Computed values

## CoPt (space group No. 166)
DFT (PBEsol) results
magnetic moment per formula unit: 2.06 μB

## double perovskite Ba₂NiMoO₆
r²SCAN+U results
total spin moment: 0.00 μB per formula unit

## YRhGe2 (space group Immm)
DFT (PBE) results
total magnetic moment: 0.00 μB per formula unit

## HgS (space group P3221)
DFT (PBE) results
magnetic moment per formula unit: 0.00 μB

## Cs₂MgF₄ (space group No. 139)
r2SCAN meta-GGA results
net moment: 0.00 μB/formula unit

## cubic perovskite strontium cobaltite (space group No. 221)
r²SCAN+U results
magnetic moment: 2.91 μB/formula unit

## K₃AsTe₄ (space group No. 62)
r²SCAN+rVV10 results
total spin moment: 0.00 μB per formula unit

## UPt2Ge2 (space group P4/nmm)
r2SCAN meta-GGA results
remark: other calculations of this phase find no net moment
M_tot per f.u.: 2.39 μB

## Mn₄CuAu (space group No. 123)
r2SCAN meta-GGA results
magnetic moment: 0.00 μB/formula unit

## TlMg(SO4)2 (space group R-3)
r2SCAN meta-GGA results
total spin moment per formula unit: 0.00 μB

## half-Heusler CePtBi
r²SCAN+rVV10 results
M_tot per f.u.: 0.00 μB

## Pt2Ni (space group I4/mmm)
DFT (PBEsol) results
M_tot per f.u.: 1.35 μB

## HfCrC2 (space group P4/mmm)
DFT (PBEsol) results
remark: not the ground state
total magnetic moment: 1.51 μB per formula unit

## Cs₂TiTe₃O₁₂ (space group No. 166)
r2SCAN meta-GGA results
total magnetic moment: 0.00 μB per formula unit

## Li2Ti2O5 (space group Ccc2)
r2SCAN meta-GGA results
total magnetic moment: 0.00 μB per formula unit

## Rb₂LuCl₅ (space group No. 70)
DFT (PBE) results
magnetic moment: 0.00 μB/formula unit

## RbTiSnCl₆ (space group No. 5)
r²SCAN+U+rVV10 results
total magnetization: 1.00 μB per formula unit

## MgCoWCl₇ (space group No. 13)
r²SCAN+U+rVV10 results
remark: the magnetic order is undecided
total magnetization: 0.00 μB per formula unit

## HfVPtS₆ (space group No. 156)
rVV10 results
remark: another spin order may be lower
net moment per formula unit: 1.05 μB

## Y₂MnCoPb₂ (space group No. 115)
DFT (PBEsol) results
remark: another spin order may be lower
net moment: 4.28 μB/formula unit

## LiMn₆Ga₄Sn₂ (space group No. 38)
r2SCAN meta-GGA results
total spin moment per formula unit: 0.00 μB

## Mg₅MnPt₆ (space group No. 71)
optB88-vdW results
remark: not the ground state
magnetic moment: 4.37 μB per formula unit

## FeCoCu (space group No. 156)
DFT (PBEsol) results
remark: another spin order may be lower
magnetic moment per formula unit: 3.54 μB

## thallium calcium chloride (space group No. 63)
r²SCAN+rVV10 results
total magnetic moment per formula unit: 0.00 μB